Simulation summary

| Compound | Symmetry | Functional | Shortfall of the RPA's cohesive energy [eV per atom] |
|---|---|---|---|
| Na3BN2 | P2_1/c | derived from diffusion Monte Carlo on cohesion (with LDA's fixed nodes) and from the RPA on formation and cohesion (on r²SCAN's orbitals) | 0.15 |
| Sb2TeSe2 | R3m | derived from diffusion Monte Carlo on cohesion (with LDA's fixed nodes) and from the RPA on formation and cohesion (on r²SCAN's orbitals) | 0.11 |
| BaSe2S | P-42_1m | derived from diffusion Monte Carlo on cohesion (with LDA's fixed nodes) and from the RPA on formation and cohesion (on r²SCAN's orbitals) | 0.17 |
| Sr2BN2F | Pnma | derived from diffusion Monte Carlo on cohesion (with LDA's fixed nodes) and from the RPA on formation and cohesion (on r²SCAN's orbitals) | 0.21 |